First-principles data

compound, symmetry, case, theory, remark, result
CdGeAs₂(110) (I4̄2d) on CdSiAs₂(110) (I4̄2d), -, -, r2SCAN+rVV10, -, interfacial work of separation 1.48 J m-2; closest atomic contact across the interface 2.35 Å; interface dipole -0.01 eV
a-La₂Si₂O₇, -, "point defect Ce(La), site-mean value, Fermi energy at the valence band edge, chemical potentials from face-centered cubic cerium and double hexagonal close-packed lanthanum", r²SCAN, the same calculation in HSE06 failed its lab check; a learned potential made the glass, defect formation energy E_f in the +1 charge state -1.64 eV; defect formation energy E_f in the 0 charge state 0.20 eV; defect formation energy E_f in the -1 charge state 4.49 eV
Ruddlesden-Popper Ba2ZrO4, I4/mmm, -, r²SCAN, -, isochoric specific heat capacity (298 K) 0.349 J/(g K)
tetragonal Cs₂RbCa₂Cl₇, I4/mmm, -, r2SCAN+rVV10, -, "hole effective mass in the ab plane 4.5 m0; m*h,∥c 22 m0"
tetragonal Pd₉In₂Sn, P4/mmm, 119Sn Mössbauer spectrum, r²SCAN, -, δ(Sn) relative to CaSnO₃ or SnO₂ 1.66 mm/s; quadrupolar splitting for Sn 0.06 mm/s; zz component of the Sn electric-field-gradient tensor in its principal axis system -0.69 ×10²¹ V/m²; EFG asymmetry parameter η at the Sn site 0.00
monoclinic CdIn₂S₂Se₂, C2, -, WC, doubtful: it includes the strain energy of another functional's geometry, E_f -0.56 eV per atom
Pb2IrO6, Pnnm, "neutral O vacancy, O-rich", r²SCAN, -, defect formation enthalpy ΔHf 2.48 eV
tetragonal La₂NiAl₇, I4₁md, -, r²SCAN, -, ρλ product along the least favorable axis 40.1 ×10⁻¹⁶ Ω m²
"VRh₃(110) (Pm3̄m) on Cu(111) (Fm3̄m), coincidence cell 3", -, -, r2SCAN+rVV10, -, interfacial work of separation 3.59 J m-2; minimum distance across the interface d_min 2.43 Å; contact potential difference -0.634 eV
Hg4BeSe5, I-4, electrons, r2SCAN with spin–orbit coupling, "The undoped crystal's own electrons and holes change the coefficient by 10 μV/K or more up to 10¹⁸ per cm³ at 600 K and up to 10¹⁹ at 900 K, and the second set's often at heavier doping and lower temperature too. Those values hang on the gap, and on giving electrons and holes the same relaxation time. r2SCAN usually makes a gap too narrow. HSE06 gives these bands a gap of 0.50 eV", "Seebeck coefficient (1e+18 cm⁻³ doping, 300 K) -85 uV/K; Seebeck coefficient (1e+19 cm⁻³ doping, 300 K) -42 uV/K"
orthorhombic BaLaAuSeS₂, Cmcm, holes, r2SCAN with spin–orbit coupling, -, "Seebeck coefficient (1e+18 cm⁻³ doping, 600 K) 660 uV/K; Seebeck coefficient (1e+19 cm⁻³ doping, 600 K) 463 uV/K; Seebeck coefficient (1e+20 cm⁻³ doping, 600 K) 273 uV/K; Seebeck coefficient (1e+21 cm⁻³ doping, 600 K) 113 uV/K"
GeS₂(001) (P2₁/c) on CaMg₂As₂(101̄1) (P3̄m1), -, -, r2SCAN+rVV10, -, interfacial work of separation 0.28 J m-2; minimum distance across the interface d_min 2.63 Å; interface dipole 0.07 eV
SnTaS3, Pnma, -, r2SCAN+rVV10, -, Im ε_inter at ħω = 3 eV 5.3; Im ε_inter at ħω = 5 eV 11
tetragonal NbFe₉Al₂, P4/mmm, -, r²SCAN, -, zz component of the Nb electric-field-gradient tensor in its principal axis system -4.04 ×10²¹ V/m²; EFG asymmetry parameter η at the Nb site 0.00; absolute value of the nuclear quadrupole coupling constant of niobium 31.3 MHz; highest NQR transition frequency for Nb 5.21 MHz; zz component of the Al electric-field-gradient tensor in its principal axis system -0.11 ×10²¹ V/m²; EFG asymmetry parameter η at the Al site 0.00
monoclinic Pd₆Cu₃Sn, P2₁/m, -, r²SCAN, -, V/N 14.4 Å³ per atom
monoclinic TlBrCl₄, C2/c, -, r2SCAN+rVV10, -, electron effective mass along b 1.2 m0; out-of-plane (⊥ ab) electron effective mass m* 1.2 m0; electron effective mass along a 1.9 m0